First-principles data

C2Si (P3m1); CHGNet 0.3.0 (machine-learned potential); unit cell volume (Z = 2): 52.12 Å³
Al5 As3 Bi3 In1 (No. 156); r2SCAN-L; unit cell volume (Z = 1): 340.1 Å³
In1 Sb2 Se1 (No. 160); r2SCAN+rVV10; unit cell volume (hexagonal axes): 343.3 Å³; number of formula units Z: 3; volume per atom: 28.61 Å³
As1 Pb1 Rb1 (No. 186); PBEsol; unit cell volume (Z = 2): 207.7 Å³
Li5 S4 Sb1 (No. 11); r2SCAN; unit cell volume (20 atoms): 368.4 Å³
SrBiNbO5 (Pnma); r2SCAN; unit cell volume (32 atoms): 455.4 Å³; volume per atom: 14.23 Å³
Li47 N1 O23 Tc1 (No. 6); PBE0; unit cell volume (Z = 1): 570.2 Å³
Mg1 Mn1 Rh2 (No. 166); PBEsol; unit cell volume (hexagonal axes): 165.1 Å³; number of atoms in the cell: 12
B2 Ca1 Pd1 Rh2 (No. 65); r2SCAN; unit cell volume (12 atoms): 159.5 Å³; volume per atom: 13.29 Å³
Fe2 Ge1 S4 (No. 121); r2SCAN; unit cell volume (14 atoms): 291.9 Å³
Sc2Pt4Al3 (Cmce); r2SCAN; unit cell volume: 595.1 Å³; number of atoms in the cell: 36
B3 In1 N1 P3 (No. 6); GFN1-xTB (tight binding); unit cell volume: 108.0 Å³; number of atoms in the cell: 8; volume per atom: 13.50 Å³